| crystal | space group | system | theory | remark | result |
|---|---|---|---|---|---|
| rhombohedral Cs₂KNpCl₆ | #166 | - | r2SCAN+rVV10 shifted to the HSE06 gap | - | absorption threshold for vertical transitions at α = 1 μm⁻¹ 4.63 eV; calculated optical absorption onset relative to Eg 0.96 eV; absorption threshold for vertical transitions at α = 10 μm⁻¹ 4.88 eV; α_dir(589 nm) 0.00 per μm; ideal solar cell efficiency for a 0.5 μm thick absorber with direct absorption only 0.0 % |
| RbIr2As2 | I4/mmm | - | optB88-vdW | - | volume per atom 22.9 Å3/atom |
| tetragonal Al₂SbAs | #122 | - | r2SCAN+rVV10 | - | dE_g/dP -21.6 meV/GPa; calculated volume deformation potential of the band gap aV 1.44 eV; calculated change in the smallest direct energy gap per unit volumetric strain 1.44 eV; hydrostatic bulk modulus 66.5 GPa |
| orthorhombic BaYAgSSe₂ | #63 | Bi incorporated on the Se sublattice, 1 in 12 | DFT-HSE06 | doubtful | calculated max. energy gap near EF 0.922 eV |
| tetragonal Tl₂LiIrCl₆ | #87 | - | DFT-PBEsol | doubtful | unit-cell edge length c 10.26 Å |
| Rh2(TeO3)3 | P63/m | - | DFT-r2SCAN | - | ρ_calc 4.53 g/cm^3; energy relative to competing phases 21 meV/atom; cohesive energy 4.07 eV per atom |
| cubic MgZn₃Se₄ | #215 | - | DFT-HSE06 | - | effective mass of electrons 0.15 m₀ |
| tetragonal Zr₄ZnGa | #124 | - | DFT-r2SCAN | - | single-crystal elastic constant C11 160 GPa; single-crystal elastic constant C12 71.4 GPa; single-crystal elastic constant C13 97.9 GPa; single-crystal elastic constant C33 112 GPa; single-crystal elastic constant C44 46.3 GPa; single-crystal elastic constant C66 55.0 GPa |